Calculations on a substitutional Co impurity at the Fe site (Co_Fe) in a sheet of NiFe2Te2 (1/8 substitution) with MACE-MPA-0 (machine-learned potential) yield an energy of substitution of 0.01 eV.

With r2SCAN, we obtain for Cs4(CN)Cl3 in Aem2 a density of 3.79 g/cm3, an energy above the convex hull of competing phases of 36 meV atom⁻¹ and an E_coh of 3.73 eV atom⁻¹.